Pd3Ge4 (space group C2/m)
functional: r2SCAN
cell volume V (14 atoms): 240.0 Å³

Zr3HfO8 (space group P-4m2)
functional: SevenNet-0 (machine-learned potential)
conventional cell volume: 139.5 Å³
number of atoms in the cell: 12

InAuTi (space group P63/mmc)
functional: PBEsol
cell volume (6 atoms): 108.3 Å³

SnRh2Nb (space group I4/mmm)
functional: HSE06
cell volume (8 atoms): 127.0 Å³

Sr11InP9 (space group Iba2)
functional: r2SCAN+rVV10
unit-cell volume (84 atoms): 2276 Å³
volume per atom: 27.09 Å³

CeCl2F6 (space group Imm2)
functional: r2SCAN+rVV10
unit cell volume (18 atoms): 292.5 Å³

Li2SiWO6 (space group P4/m)
functional: PBEsol
cell volume: 94.56 Å³
number of atoms in the cell: 10

Rh2MgBaN2 (space group P4/mmm)
functional: SG4
unit cell volume: 105.3 Å³
number of atoms in the cell: 6
volume per atom: 17.56 Å³